First-principles data

Q: What does r²SCAN give for CGaHf2Zr (Cmcm)?
A: The unit cell volume (Z = 4) is 344.6 Å³.